Calculated properties

[r2SCAN meta-GGA] rhombohedral Ti₂Ge₂N in R3̄m, #166: magnetic moment = 0.00 μB per formula unit
[BEEF-vdW] CaV2O5 in Pmmn (remark: not the ground state): magnetic moment = 2.0 μB/formula unit
[r2SCAN meta-GGA] cubic In₂Cr₃O₁₂ in Ia3̄d, #230: magnetic moment = 0.00 μB/formula unit
[r²SCAN+rVV10] Rb2PbF6 in P-3m1: net magnetic moment per formula unit = 0.00 μB